cubic BaIn$_2$O$_4$ (Fd$\bar{3}$m) was studied in r2SCAN+rVV10, where its heat of formation equals -2.16 eV atom⁻¹.
Within hybrid DFT (HSE06), Tc4O11F6 (P-1) is found to have a calculated E$_g$^dir of 2.28 eV.
tetragonal sodium cerium double molybdate (I$\bar{4}$) was studied in DFT (r2SCAN), where its density equals 4.93 g cm⁻³, its energy relative to the most stable decomposition products equals -44 meV per atom and its cohesive energy equals 5.86 eV atom⁻¹.
Within PBE0, tetragonal RbKMg$_2$F$_6$ (P4/mmm) is found to have a net magnetization of 0.00 μB per atom.